{"formula": "Ca2Ni4PtGe3", "sg": "P-4m2, no. 115", "xc": "DFT-r2SCAN", "shear modulus μ [GPa]": 32.8, "Young's modulus (Y) [GPa]": 90.0, "Poisson ratio": 0.37, "crystal density [g/cc]": 7.46, "bulk modulus [GPa]": 115, "universal anisotropy index (5G_V/G_R + K_V/K_R − 6)": 0.58}
{"formula": "Ca2Zn3GaAl4", "sg": "P-4m2, no. 115", "xc": "DFT-r2SCAN", "shear modulus μ [GPa]": 38.9, "Young's modulus (Y) [GPa]": 97.4, "Poisson ratio": 0.25, "crystal density [g/cc]": 3.90, "bulk modulus [GPa]": 65.7, "universal anisotropy index (5G_V/G_R + K_V/K_R − 6)": 0.19}
{"formula": "Mg6Cd2SeS7", "sg": "I4/mmm", "xc": "DFT-r2SCAN", "shear modulus μ [GPa]": 49, "Young's modulus (Y) [GPa]": 122}
{"formula": "Y2NiPd3Ge4", "sg": "P-4m2, no. 115", "xc": "DFT-r2SCAN", "shear modulus μ [GPa]": 26.1, "Young's modulus (Y) [GPa]": 73.2, "Poisson ratio": 0.40, "crystal density [g/cc]": 7.90, "bulk modulus [GPa]": 123, "universal anisotropy index (5G_V/G_R + K_V/K_R − 6)": 1.4}
{"formula": "Y4TeSe2S", "sg": "P2/m", "xc": "DFT-r2SCAN", "shear modulus μ [GPa]": 36.4, "Young's modulus (Y) [GPa]": 94.6, "Poisson ratio": 0.30, "crystal density [g/cc]": 5.66, "bulk modulus [GPa]": 78.4, "universal anisotropy index (5G_V/G_R + K_V/K_R − 6)": 2.6}
{"formula": "NiAl6TiO12", "sg": "R3c", "xc": "DFT-r2SCAN", "shear modulus μ [GPa]": 138, "Young's modulus (Y) [GPa]": 348}
{"formula": "Mg4PdAg2In", "sg": "R-3m, no. 166", "xc": "DFT-r2SCAN", "shear modulus μ [GPa]": 27.6, "Young's modulus (Y) [GPa]": 73.0, "Poisson ratio": 0.32, "crystal density [g/cc]": 6.03, "bulk modulus [GPa]": 69.0, "universal anisotropy index (5G_V/G_R + K_V/K_R − 6)": 4.1}
{"formula": "Ruddlesden–Popper Sr3Ti2O7", "sg": "I4/mmm", "xc": "DFT-r2SCAN", "shear modulus μ [GPa]": 92.7, "Young's modulus (Y) [GPa]": 232, "Poisson ratio": 0.25, "crystal density [g/cc]": 5.04, "bulk modulus [GPa]": 154, "universal anisotropy index (5G_V/G_R + K_V/K_R − 6)": 0.05}
{"formula": "NiB", "sg": "Cmcm, no. 63", "xc": "DFT-r2SCAN", "shear modulus μ [GPa]": 121, "Young's modulus (Y) [GPa]": 317, "Poisson ratio": 0.31, "crystal density [g/cc]": 7.31, "bulk modulus [GPa]": 276, "universal anisotropy index (5G_V/G_R + K_V/K_R − 6)": 0.28, "measured": "density 7.13 g/cm³ (CrB type)"}
{"formula": "La5Mg4Zn4", "sg": "I4/m, no. 87", "xc": "DFT-r2SCAN", "shear modulus μ [GPa]": 18.1, "Young's modulus (Y) [GPa]": 47.4, "Poisson ratio": 0.31, "crystal density [g/cc]": 5.10, "bulk modulus [GPa]": 42.1, "universal anisotropy index (5G_V/G_R + K_V/K_R − 6)": 1.8}
{"formula": "Sr4GeP4", "sg": "P4_2/nmc, no. 137", "xc": "r2SCAN+rVV10", "shear modulus μ [GPa]": 31.6, "Young's modulus (Y) [GPa]": 78.7, "Poisson ratio": 0.25, "crystal density [g/cc]": 3.73, "bulk modulus [GPa]": 51.9, "universal anisotropy index (5G_V/G_R + K_V/K_R − 6)": 0.17}
{"formula": "MgSnF4", "sg": "Cmc2_1, no. 36", "xc": "DFT-r2SCAN", "shear modulus μ [GPa]": 27.1, "Young's modulus (Y) [GPa]": 67.5, "Poisson ratio": 0.24, "crystal density [g/cc]": 4.35, "bulk modulus [GPa]": 42.5, "universal anisotropy index (5G_V/G_R + K_V/K_R − 6)": 0.32}
{"formula": "YPd4Cu3", "sg": "P4/mmm, no. 123", "xc": "DFT-r2SCAN", "shear modulus μ [GPa]": 46.1, "Young's modulus (Y) [GPa]": 125, "Poisson ratio": 0.36, "crystal density [g/cc]": 9.78, "bulk modulus [GPa]": 144, "universal anisotropy index (5G_V/G_R + K_V/K_R − 6)": 1.4}
{"formula": "NiGa2O4", "sg": "Imma, no. 74", "xc": "r2SCAN+U", "shear modulus μ [GPa]": 93.7, "Young's modulus (Y) [GPa]": 245, "Poisson ratio": 0.31, "crystal density [g/cc]": 6.16, "bulk modulus [GPa]": 212, "universal anisotropy index (5G_V/G_R + K_V/K_R − 6)": 0.37}
{"formula": "LiPd3Si2", "sg": "P2_1/m, no. 11", "xc": "DFT-r2SCAN", "shear modulus μ [GPa]": 41, "Young's modulus (Y) [GPa]": 111}
{"formula": "CdSn2As2", "sg": "R-3m, no. 166", "xc": "r2SCAN+rVV10", "shear modulus μ [GPa]": 26.5, "Young's modulus (Y) [GPa]": 69.2, "Poisson ratio": 0.30, "crystal density [g/cc]": 6.85, "bulk modulus [GPa]": 58.1, "universal anisotropy index (5G_V/G_R + K_V/K_R − 6)": 0.31}